With r2SCAN, we obtain for RbTl(SO₄)₂ in R32, #155 a cell volume V (hexagonal axes, 36 atoms) of 538.6 Å³ and a volume per atom of 14.96 Å³.
With LDA, we obtain for rubidium hydrosulfide in Cmcm, #63 a cell volume V (Z = 4) of 274.6 Å³ and a volume per atom of 22.88 Å³.
Calculations on EuNi₂Ga in P6₃/mmc, #194 with PBEsol yield a conventional cell volume (8 atoms) of 139.1 Å³.
With r2SCAN+rVV10, we obtain for CsCoP in P4/nmm, #129 a volume of the unit cell of 174.3 Å³ and a number of formula units Z of 2.
Calculations on In₅Al₃P₇As in Cm, #8 with GFN1-xTB (tight binding) yield a unit cell volume of 779.8 Å³ and a number of formula units Z of 2.
Calculations on CuAu-ordered Ga2AsP in P-4m2 with r2SCAN yield a unit cell volume (4 atoms) of 85.82 Å³ and a volume per atom of 21.45 Å³.
Calculations on K₄Os₂OCl₁₀ in I4/mmm, #139 with r2SCAN+rVV10 yield a unit-cell volume (Z = 2) of 843.2 Å³ and a volume per atom of 24.80 Å³.
Calculations on VMnPd₄ in Pmmm, #47 with r2SCAN yield a unit cell volume of 87.90 Å³, a number of formula units Z of 1 and a volume per atom of 14.65 Å³.
With r2SCAN, we obtain for Fe2NiRu in Fm-3m a unit cell volume (Z = 4) of 196.5 Å³ and a volume per atom of 12.28 Å³.
Calculations on Sb2Si2Te5 in P-3m1 with r2SCAN+D4 yield a cell volume of 260.6 Å³, a number of atoms in the cell of 9 and a volume per atom of 28.96 Å³.
With AM05, we obtain for BaMgPd₂Zn₂ in P3̄m1, #164 a unit cell volume (Z = 1) of 125.9 Å³.
Calculations on InGaAlN3 in P3m1 with SevenNet-l3i5 (machine-learned potential) yield a cell volume V of 152.9 Å³, a number of atoms in the cell of 12 and a volume per atom of 12.75 Å³.